Ga2O3 (Pbcn), Cl on O's site, site 8d at 0.15 0.39 0.4, in the growth that favours it most by r²SCAN with HSE06 band edges (remark: further charges may be stable) → charge-state 0 formation energy (EF at the VB maximum) 3.96 eV
M-type HoTaO4, Tb_Ho, in the growth regime where the defect forms most readily by r²SCAN with HSE06 band edges → charge-state 0 formation energy (EF at the VB maximum) -0.03 eV
scandium sulfide Sc2S3 (P-1), Sc_i, in the growth regime where the defect forms most readily by r²SCAN with HSE06 band edges (remark: further charges may be stable) → charge-state +3 formation energy (EF at the VB maximum) -4.65 eV
orthorhombic Sr2Si (Pnma), Li_Sr, 4c site (0.15, 0.25, 0.58), most favorable growth conditions for this defect by r²SCAN with HSE06 band edges → charge-state 0 formation energy (EF at the VB maximum) 1.05 eV, charge-state -1 formation energy (EF at the VB maximum) 1.06 eV
barium strontium oxide BaSr2O3 (P-3m1), La_Sr, in the growth regime where the defect forms most readily by r²SCAN with HSE06 band edges (remark: further charges may be stable) → charge-state +1 formation energy (EF at the VB maximum) -3.86 eV, charge-state 0 formation energy (EF at the VB maximum) 0.28 eV
half-Heusler ScPtSb, Te_Sb, in the growth regime where the defect forms most readily by r²SCAN with HSE06 band edges (remark: further charges may be stable) → charge-state +1 formation energy (EF at the VB maximum) 0.39 eV, charge-state 0 formation energy (EF at the VB maximum) 1.28 eV
silver zinc fluoride Ag2Zn3F8 (C2/m), Zn_Ag, in the growth regime where the defect forms most readily by r²SCAN with HSE06 band edges → charge-state -1 formation energy (EF at the VB maximum) 6.28 eV
BaLa2In2O7 (P42/mnm), interstitial H, in the growth that favours it most by r²SCAN with HSE06 band edges → charge-state +1 formation energy (EF at the VB maximum) -1.54 eV, charge-state -1 formation energy (EF at the VB maximum) 3.95 eV
CuBO2 (I-42d), B vacancy, in the growth that favours it most by r²SCAN with HSE06 band edges → charge-state -3 formation energy (EF at the VB maximum) 4.46 eV
Sr3WO6 (R-3), interstitial H, in the growth that favours it most by r²SCAN with HSE06 band edges → charge-state +1 formation energy (EF at the VB maximum) -2.22 eV, charge-state 0 formation energy (EF at the VB maximum) 1.42 eV, charge-state -1 formation energy (EF at the VB maximum) 5.17 eV
calcium bismuth oxide CaBi2O4 (C2/c), N_O, at (0.22, 0.18, 0.16), Wyckoff 8f, defect E_form minimized over allowed chemical potentials by r²SCAN with HSE06 band edges → charge-state +1 formation energy (EF at the VB maximum) 2.50 eV, charge-state 0 formation energy (EF at the VB maximum) 3.54 eV, charge-state -1 formation energy (EF at the VB maximum) 5.12 eV
Te (R-3), N_Te, in the growth regime where the defect forms most readily by r²SCAN+rVV10 with HSE06 band edges → charge-state +1 formation energy (EF at the VB maximum) 3.89 eV, charge-state 0 formation energy (EF at the VB maximum) 3.80 eV, charge-state -1 formation energy (EF at the VB maximum) 3.80 eV
silver zinc aluminum selenide AgZn2AlSe4 (I-42m), Zn_Al, in the growth regime where the defect forms most readily by r²SCAN with HSE06 band edges → charge-state +1 formation energy (EF at the VB maximum) 1.07 eV, charge-state 0 formation energy (EF at the VB maximum) 1.09 eV, charge-state -1 formation energy (EF at the VB maximum) 1.29 eV
LaInS3 (Pnma), Zr on La's site, in the growth that favours it most by r²SCAN with HSE06 band edges (remark: further charges may be stable) → charge-state +2 formation energy (EF at the VB maximum) 0.37 eV, charge-state -1 formation energy (EF at the VB maximum) 4.03 eV
GeTa2O6 (Cc), Ge_i, in the growth regime where the defect forms most readily by r²SCAN with HSE06 band edges (remark: further charges may be stable) → charge-state +4 formation energy (EF at the VB maximum) -4.65 eV, charge-state +3 formation energy (EF at the VB maximum) -3.20 eV, charge-state +2 formation energy (EF at the VB maximum) -1.81 eV, charge-state 0 formation energy (EF at the VB maximum) 4.20 eV
Cu2AlBS4 (I-4), N_S, in the growth regime where the defect forms most readily by r²SCAN with HSE06 band edges → charge-state -1 formation energy (EF at the VB maximum) 3.83 eV
Ag2CdSnSe2S2 (Fmm2), Li_Cd, in the growth regime where the defect forms most readily by r²SCAN+rVV10 with HSE06 band edges → charge-state 0 formation energy (EF at the VB maximum) 0.81 eV, charge-state -1 formation energy (EF at the VB maximum) 0.85 eV
silver zinc gallium sulfide AgZn3GaS5 (P1), Ag_Zn, Wyckoff position 1a at (0.01, 0.79, 0.41), chemical potentials most favourable to the defect by r²SCAN with HSE06 band edges (remark: further charges may be stable) → charge-state 0 formation energy (EF at the VB maximum) 0.76 eV, charge-state -1 formation energy (EF at the VB maximum) 1.43 eV
BaNiO2 (Cmcm), Mn on Ni's site, in the growth that favours it most by r²SCAN with HSE06 band edges → charge-state -1 formation energy (EF at the VB maximum) 2.70 eV
Al2AsP (P-4m2), P on Al's site, in the growth that favours it most by r²SCAN with HSE06 band edges → charge-state +2 formation energy (EF at the VB maximum) -0.06 eV, charge-state +1 formation energy (EF at the VB maximum) 0.89 eV, charge-state 0 formation energy (EF at the VB maximum) 2.25 eV, charge-state -1 formation energy (EF at the VB maximum) 4.36 eV, charge-state -2 formation energy (EF at the VB maximum) 6.85 eV
BaZn2Si2O7 (Cmcm), N on O's site, site 8g at 0.19 0.97 0.25, in the growth that favours it most by r²SCAN with HSE06 band edges → charge-state +1 formation energy (EF at the VB maximum) 1.54 eV, charge-state 0 formation energy (EF at the VB maximum) 2.40 eV, charge-state -1 formation energy (EF at the VB maximum) 4.83 eV
chalcopyrite-type ZnSiP2, Si_i, in the growth regime where the defect forms most readily by r²SCAN with HSE06 band edges → charge-state -2 formation energy (EF at the VB maximum) 8.49 eV
FrSc(SeO4)2 (P-3), Fr_i, atomic chemical potentials pinned by the products of host decomposition by r²SCAN with HSE06 band edges → charge-state +1 formation energy (EF at the VB maximum) -1.42 eV, charge-state 0 formation energy (EF at the VB maximum) 3.10 eV, charge-state -1 formation energy (EF at the VB maximum) 7.17 eV
Ba2LaSbO6 (R-3), V_La, in the growth regime where the defect forms most readily by r²SCAN with HSE06 band edges → charge-state +1 formation energy (EF at the VB maximum) 2.59 eV, charge-state 0 formation energy (EF at the VB maximum) 3.91 eV, charge-state -3 formation energy (EF at the VB maximum) 8.21 eV